Computed values

| Formula | Symmetry | Case | Theory | Remark | Result |
|---|---|---|---|---|---|
| orthorhombic IrNbS4 | Pmn21 | negative charge carriers (e⁻) | r2SCAN + SOC | The undoped crystal's own electrons and holes change the coefficient by 10 μV/K or more up to 10¹⁸ per cm³ at 300 K, up to 10¹⁹ at 600 K and up to 10²⁰ at 900 K, and the second set's often at heavier doping and lower temperature too. Those values hang on the gap, and on giving electrons and holes the same relaxation time. r2SCAN usually makes a gap too narrow. HSE06 gives these bands a gap of 0.85 eV | S (300 K, doping 1e+18 cm⁻³) -613 uV/K; S (300 K, doping 1e+19 cm⁻³) -428 uV/K; S (300 K, doping 1e+20 cm⁻³) -234 uV/K; S (300 K, doping 1e+21 cm⁻³) -62 uV/K |
| monoclinic BiPSnSr2 | P21/m | valence-band holes | HSE06 + SOC | - | S (300 K, doping 1e+18 cm⁻³) 417 uV/K; S (300 K, doping 1e+19 cm⁻³) 230 uV/K; S (300 K, doping 1e+20 cm⁻³) 108 uV/K; S (300 K, doping 1e+21 cm⁻³) 28 uV/K |
| orthorhombic BaGe2O5 | Cmce | negative charge carriers (e⁻) | HSE06 + SOC | - | S (300 K, doping 1e+18 cm⁻³) -350 uV/K; S (300 K, doping 1e+19 cm⁻³) -165 uV/K; S (300 K, doping 1e+20 cm⁻³) -50 uV/K |
| C2H10Li2N2O8S2 | C2/c | electrons | r2SCAN + SOC | - | S (300 K, doping 1e+18 cm⁻³) -518 uV/K; S (300 K, doping 1e+19 cm⁻³) -321 uV/K; S (300 K, doping 1e+20 cm⁻³) -136 uV/K; S (300 K, doping 1e+21 cm⁻³) -27 uV/K |
| monoclinic Ca2Ga2GeO7 | P21 | negative charge carriers (e⁻) | r2SCAN + SOC | - | S (300 K, doping 1e+18 cm⁻³) -377 uV/K; S (300 K, doping 1e+19 cm⁻³) -189 uV/K; S (300 K, doping 1e+20 cm⁻³) -57 uV/K |
| triclinic Lu3NbO7 | P-1 | negative charge carriers (e⁻) | HSE06 + SOC | - | S (300 K, doping 1e+18 cm⁻³) -644 uV/K; S (300 K, doping 1e+19 cm⁻³) -446 uV/K; S (300 K, doping 1e+20 cm⁻³) -249 uV/K; S (300 K, doping 1e+21 cm⁻³) -74 uV/K |
| monoclinic BiInSe2 | C2/m | valence-band holes | HSE06 + SOC | - | S (300 K, doping 1e+18 cm⁻³) 21 uV/K; S (300 K, doping 1e+19 cm⁻³) 22 uV/K; S (300 K, doping 1e+20 cm⁻³) 25 uV/K; S (300 K, doping 1e+21 cm⁻³) 7 uV/K |
| PdSe6Br2 | P-1 | electrons | r2SCAN + SOC | The undoped crystal's own electrons and holes change the coefficient by 10 μV/K or more up to 10¹⁹ per cm³ at 900 K, and the second set's often at heavier doping and lower temperature too. Those values hang on the gap, and on giving electrons and holes the same relaxation time. r2SCAN usually makes a gap too narrow. HSE06 gives these bands a gap of 1.60 eV | S (300 K, doping 1e+18 cm⁻³) -648 uV/K; S (300 K, doping 1e+19 cm⁻³) -450 uV/K; S (300 K, doping 1e+20 cm⁻³) -255 uV/K; S (300 K, doping 1e+21 cm⁻³) -87 uV/K |
| orthorhombic Ag2CdSe2SiTe2 | Fmm2 | negative charge carriers (e⁻) | HSE06 + SOC | - | S (300 K, doping 1e+18 cm⁻³) -236 uV/K; S (300 K, doping 1e+19 cm⁻³) -84 uV/K; S (300 K, doping 1e+20 cm⁻³) -39 uV/K |
| monoclinic Ba5Bi2O2 | C2/m | valence-band holes | HSE06 + SOC | - | S (300 K, doping 1e+18 cm⁻³) 571 uV/K; S (300 K, doping 1e+19 cm⁻³) 378 uV/K; S (300 K, doping 1e+20 cm⁻³) 212 uV/K; S (300 K, doping 1e+21 cm⁻³) 74 uV/K |
| monoclinic AgFMoO3 | P21/m | valence-band holes | r2SCAN + SOC | - | S (300 K, doping 1e+18 cm⁻³) 760 uV/K; S (300 K, doping 1e+19 cm⁻³) 562 uV/K; S (300 K, doping 1e+20 cm⁻³) 365 uV/K; S (300 K, doping 1e+21 cm⁻³) 177 uV/K |
| rhombohedral ordered Mg0.2Cd0.8Te | R3m | valence-band holes | HSE06 + SOC | - | S (300 K, doping 1e+18 cm⁻³) 435 uV/K; S (300 K, doping 1e+19 cm⁻³) 246 uV/K; S (300 K, doping 1e+20 cm⁻³) 92 uV/K |
| trigonal FeH8Mg2Sr | P-3m1 | valence-band holes | r2SCAN + SOC | The holes are so heavy that they may hop rather than move in bands, which the calculation assumes | S (300 K, doping 1e+18 cm⁻³) 804 uV/K; S (300 K, doping 1e+19 cm⁻³) 606 uV/K; S (300 K, doping 1e+20 cm⁻³) 408 uV/K; S (300 K, doping 1e+21 cm⁻³) 210 uV/K |
| orthorhombic Cu3NbS2Se2 | Cmm2 | valence-band holes | r2SCAN + SOC | - | S (300 K, doping 1e+18 cm⁻³) 540 uV/K; S (300 K, doping 1e+19 cm⁻³) 348 uV/K; S (300 K, doping 1e+20 cm⁻³) 186 uV/K; S (300 K, doping 1e+21 cm⁻³) 71 uV/K |
| tetragonal F4La2S2Sr | I4/mmm | negative charge carriers (e⁻) | HSE06 + SOC | - | S (300 K, doping 1e+18 cm⁻³) -438 uV/K; S (300 K, doping 1e+19 cm⁻³) -246 uV/K; S (300 K, doping 1e+20 cm⁻³) -90 uV/K |
| orthorhombic Na3OPS3 | Cmc21 | valence-band holes | HSE06 + SOC | The holes are so heavy that they may hop rather than move in bands, which the calculation assumes | S (300 K, doping 1e+18 cm⁻³) 709 uV/K; S (300 K, doping 1e+19 cm⁻³) 511 uV/K; S (300 K, doping 1e+20 cm⁻³) 316 uV/K; S (300 K, doping 1e+21 cm⁻³) 138 uV/K |
| orthorhombic MgS3Zn2 | Imm2 | valence-band holes | r2SCAN + SOC | - | S (300 K, doping 1e+18 cm⁻³) 611 uV/K; S (300 K, doping 1e+19 cm⁻³) 414 uV/K; S (300 K, doping 1e+20 cm⁻³) 230 uV/K; S (300 K, doping 1e+21 cm⁻³) 84 uV/K |
| cubic Na2Te | Fm-3m | negative charge carriers (e⁻) | r2SCAN + SOC | - | S (300 K, doping 1e+18 cm⁻³) -311 uV/K; S (300 K, doping 1e+19 cm⁻³) -134 uV/K; S (300 K, doping 1e+20 cm⁻³) -36 uV/K |
| orthorhombic ordered MgTe0.75S0.25 | Pmn21 | valence-band holes | r2SCAN + SOC | - | S (300 K, doping 1e+18 cm⁻³) 583 uV/K; S (300 K, doping 1e+19 cm⁻³) 387 uV/K; S (300 K, doping 1e+20 cm⁻³) 208 uV/K; S (300 K, doping 1e+21 cm⁻³) 74 uV/K |
| tetragonal FeNb2PdSn2 | I-42d | valence-band holes | HSE06 + SOC | - | S (300 K, doping 1e+18 cm⁻³) 639 uV/K; S (300 K, doping 1e+19 cm⁻³) 441 uV/K; S (300 K, doping 1e+20 cm⁻³) 246 uV/K; S (300 K, doping 1e+21 cm⁻³) 80 uV/K |
| trigonal Ba3O9Sn2Ti | P-3m1 | valence-band holes | r2SCAN + SOC | - | S (300 K, doping 1e+18 cm⁻³) 736 uV/K; S (300 K, doping 1e+19 cm⁻³) 538 uV/K; S (300 K, doping 1e+20 cm⁻³) 341 uV/K; S (300 K, doping 1e+21 cm⁻³) 154 uV/K |
| CaB5O7F3 | Cmc21 | electrons | r2SCAN + SOC | - | S (300 K, doping 1e+18 cm⁻³) -434 uV/K; S (300 K, doping 1e+19 cm⁻³) -241 uV/K; S (300 K, doping 1e+20 cm⁻³) -84 uV/K |
| rhombohedral AlO3Sc | R-3 | valence-band holes | HSE06 + SOC | - | S (300 K, doping 1e+18 cm⁻³) 793 uV/K; S (300 K, doping 1e+19 cm⁻³) 595 uV/K; S (300 K, doping 1e+20 cm⁻³) 397 uV/K; S (300 K, doping 1e+21 cm⁻³) 207 uV/K |
| rhombohedral Ga3O7V | R3m | negative charge carriers (e⁻) | HSE06 + SOC | The electrons are so heavy that they may hop rather than move in bands, which the calculation assumes | S (300 K, doping 1e+18 cm⁻³) -837 uV/K; S (300 K, doping 1e+19 cm⁻³) -639 uV/K; S (300 K, doping 1e+20 cm⁻³) -441 uV/K; S (300 K, doping 1e+21 cm⁻³) -243 uV/K |